First-principles data

DFT-r2SCAN run on LaCu3Zn2 in No. 191 finished: energy above the convex hull = 34 meV per atom, cohesive energy per atom = 3.31 eV per atom, D(EF) = 0.52 per eV per atom, γ_bare = 7.38 mJ/(mol K²), crystallographic density Dx = 7.73 g cm⁻³
r2SCAN+rVV10 run on K2TeCl6 in P21/c finished: 50 K vibrational entropy = 64.8 J/(mol K), 100 K vibrational entropy = 157.5 J/(mol K), 200 K vibrational entropy = 287.1 J/(mol K), 298 K vibrational entropy = 371.7 J/(mol K), 600 K vibrational entropy = 524.7 J/(mol K), 1000 K vibrational entropy = 639.0 J/(mol K)
PBEsol+DMFT run on TiIrRhGa in No. 119 finished: Sommerfeld coefficient = 2.648 mJ/(mol K²)
DFT-r2SCAN run on SrPd4Ga6 in No. 187 finished: energy above the convex hull = 49 meV per atom, cohesive energy per atom = 3.81 eV per atom, D(EF) = 0.30 per eV per atom, γ_bare = 7.7 mJ/(mol K²), crystallographic density Dx = 8.10 g cm⁻³
r2SCAN+rVV10 run on RbNaS in No. 129 finished: 50 K vibrational entropy = 16.5 J/(mol K), 100 K vibrational entropy = 44.7 J/(mol K), 200 K vibrational entropy = 87.3 J/(mol K), 298 K vibrational entropy = 115.2 J/(mol K), 600 K vibrational entropy = 166.2 J/(mol K), 1000 K vibrational entropy = 204.0 J/(mol K)
PBEsol+DMFT run on TiCo4Ge3 in I4/mmm finished: Sommerfeld coefficient = 47.872 mJ/(mol K²)
DFT-r2SCAN run on Cu2MgSn3S8 in No. 166 finished: 50 K vibrational entropy = 43 J/(mol K), 100 K vibrational entropy = 130 J/(mol K), 200 K vibrational entropy = 294 J/(mol K), 298 K vibrational entropy = 414 J/(mol K), 600 K vibrational entropy = 647 J/(mol K), 1000 K vibrational entropy = 822 J/(mol K)
r2SCAN+rVV10 run on Cu2ZnGeTe4 in No. 82 finished: energy above the convex hull = 11 meV per atom, cohesive energy per atom = 3.21 eV per atom, D(EF) = 0.013 per eV per atom, γ_bare = 0.24 mJ/(mol K²), crystallographic density Dx = 6.02 g cm⁻³, DFT+SOC formation energy = -0.200 eV per atom; vs expt.: Cu2ZnGeTe4 (stannite, I-42m): density = 6.067 g/cm³ (300 K, X-ray)
r2SCAN+rVV10 run on non-crystalline Zr0.47Al0.31Hf0.11Y0.11O0.8N0.66 (remark: a learned potential made the glass) finished: vibrational entropy at 300 K = 2.13 k_B per atom, zero-point energy = 74.0 meV per atom
DFT-r2SCAN run on La4B3C4 in P2/m finished: energy above the convex hull = 17 meV per atom, cohesive energy per atom = 6.33 eV per atom, D(EF) = 0.18 per eV per atom, γ_bare = 4.6 mJ/(mol K²), crystallographic density Dx = 5.62 g cm⁻³
r2SCAN+rVV10 run on Ce2AsI2 in No. 164 finished: energy above the convex hull = 0.0 meV per atom, cohesive energy per atom = 4.61 eV per atom, D(EF) = 0.46 per eV per atom, γ_bare = 5.40 mJ/(mol K²), crystallographic density Dx = 5.72 g cm⁻³, DFT+SOC formation energy = -1.674 eV per atom
PBEsol+DMFT run on Co3Zn in P4/mmm, (110) surface, 7.1 Å film finished: Sommerfeld coefficient = 79.04 mJ/(mol K²)
PBEsol+DMFT run on Ru2Cu in No. 139 finished: Sommerfeld coefficient = 6.024 mJ/(mol K²)
PBEsol+DMFT run on Pd2Au in Immm finished: Sommerfeld coefficient = 9.948 mJ/(mol K²)
r2SCAN+rVV10, harmonic run on CdAlSbTe in No. 31 finished: r2SCAN first phonon gap ω_top/ω_bottom (no gap = 1) = 1.12, r2SCAN ZPE = 27.9 meV per atom, r2SCAN phonon entropy Sph(298 K) = 160.4 J/(mol K)
DFT-r2SCAN run on Li4RuH6 in No. 167 finished: 50 K vibrational entropy = 7 J/(mol K), 100 K vibrational entropy = 29 J/(mol K), 200 K vibrational entropy = 82 J/(mol K), 298 K vibrational entropy = 134 J/(mol K), 600 K vibrational entropy = 261 J/(mol K), 1000 K vibrational entropy = 377 J/(mol K)